First-principles data

Formula; Symmetry; Theory; Result
Mo5Pd; Cmmm; SevenNet-0 (machine-learned potential); E_f -0.02 eV per atom
V6O7F5; P1; r²SCAN+U and HSE06; "maximum thickness-shear-mode (TSM) coupling coefficient k² 0.7 %; largest effective e_31 of a substrate-clamped film 0.46 C/m²; (e_31,f²/ε)_max 1.2 GPa"